First-principles data

AgNCO (P2₁/m, no. 11), In on the Ag site (InAg), site fraction 1/8 by HSE06 (remark: doubtful: it includes the strain energy of another functional's geometry) => substitution energy -0.17 eV
Cu5Si2S7 (P1), Ag substituting for Cu (site 3 of 3), 1 in 10 by HSE06 => substitution energy 0.59 eV
Ca₂Au₄Ga₃Sn (C222, no. 21), Cu on the Au site (CuAu) (site 3 of 3), site fraction 1/12 by SevenNet-l3i5 (machine-learned potential) => substitution energy 0.61 eV
LaRuSi₂ (P2₁/m, no. 11), Pt on the Ru site (PtRu), site fraction 1/8 by MACE-MPA-0 (machine-learned potential) => substitution energy -0.46 eV
Mg₂NbRh₄In (P4/mmm, no. 123), Au on the Rh site (AuRh), site fraction 1/16 by r2SCAN => substitution energy 1.26 eV
keatite (SiO₂), Ir on the Si site (IrSi) (site 1 of 2), site fraction 1/12 by PBEsol (remark: doubtful: the run may have ended in a false, metastable or unconverged electronic or spin state) => substitution energy 9.89 eV
Ruddlesden–Popper Ba₃Sn₂O₇, Fe on the Sn site (FeSn), site fraction 1/4 by PBEsol => substitution energy 1.89 eV
CdSe (Fm-3m), Cr substituting for Cd, 1 in 27 by PBEsol => substitution energy 0.14 eV
Ta3ZnC2 (P63/mmc), B substituting for C, 1 in 16 by r2SCAN+SOC => substitution energy 0.10 eV
Cu₃AsSe₄ (I4̄2m, no. 121), Mg on the As site (MgAs), site fraction 1/4 by PET-OMat-S (machine-learned potential) => substitution energy -1.64 eV
Nb₃MoAl₂C₂ (P3m1, no. 156), Cr on the Nb site (CrNb) (site 1 of 3), site fraction 1/12 by PBEsol => substitution energy 1.19 eV
chalcopyrite AgInSe₂, Ta on the Ag site (TaAg), site fraction 1/8 by PET-OMat-S+D3(BJ) (machine-learned potential) => substitution energy 2.07 eV
PtAlO₄ (I4₁md, no. 109), F on the O site (FO) (next to 2 Al and 1 Pt), site fraction 1/16 by PBEsol => substitution energy -1.44 eV
Cd₅ZnSe₅Te (P1, no. 1), Cl on the Se site (ClSe) (site 2 of 5), site fraction 1/10 by vdW-DF3-opt1 (remark: doubtful: it includes the strain energy of another functional's geometry) => substitution energy 0.43 eV
TaMoN (P4/nmm, no. 129), Se on the N site (SeN), site fraction 1/8 by PBEsol => substitution energy 5.41 eV
L12 Pt₃In (Pm3̄m, no. 221), Mo on the In site (MoIn), site fraction 1/8 by PET-OMat-S (machine-learned potential) => substitution energy -0.13 eV
La5Si3O (Fmmm), Ga substituting for Si (9-fold site), 1 in 12 by r2SCAN+SOC (remark: doubtful: it includes the strain energy of another functional's geometry) => substitution energy 0.36 eV
PbCdSn₂Se₄ (P2/m, no. 10), Br on the Se site (BrSe) (next to 1 Cd, 2 Pb and 3 Sn), site fraction 1/16 by MACE-MPA-0 (machine-learned potential) => substitution energy -0.28 eV
Al₂AsSb (R3̄m, no. 166), Sn on the Sb site (SnSb), site fraction 1/13 by PET-MAD-S 1.6 (machine-learned potential) => substitution energy 0.36 eV
MgLaCoAl₂ (P4/mmm, no. 123), Ni on the Co site (NiCo), site fraction 1/8 by PBEsol => substitution energy -0.01 eV
Ti₂Si₃ (Fmmm, no. 69), Sb on the Si site (SbSi) (site 1 of 2), site fraction 1/18 by r2SCAN => substitution energy 0.48 eV
Hf2PdGe2 (P4/mbm), As substituting for Ge, 1 in 12 by r2SCAN => substitution energy 0.06 eV
InVO₄-I, Ga on the In site (Ga_In) (site 2 of 2), site fraction 1/4 by HSE06 => substitution energy -0.12 eV
Na2TcI6 (R-3), Se substituting for I, 1 in 24 by PET-OMAD-S (machine-learned potential) (remark: doubtful: it includes the strain energy of another functional's geometry) => substitution energy 0.36 eV